At the r2SCAN+U level, Ni19FeO20 (P-1, no. 2) shows a bulk modulus B0 of 211 GPa.
At the r2SCAN+rVV10 level, Ta4Nb3Te14 (Ama2) shows a sliding barrier ΔE_slide of 0.38 meV/Å² and an interlayer slip barrier (harder-to-shear interface if there are two) of 0.38 meV/Å².
At the HSE06 level, the point defect Sb(Sn) in RbSn2(PO4)3 (R-3, no. 148) (site 6c at 0 0 0.34) shows a (+/-) charge transition level above the VBM of 3.87 eV and a (+/-) charge transition level below the CBM of 1.83 eV.
At the PBEsol level, CuNb (Pm-3m, no. 221) (on the lattice of CuZr) (remark: without LO-TO splitting) shows a highest Γ-point phonon frequency of 105 1/cm.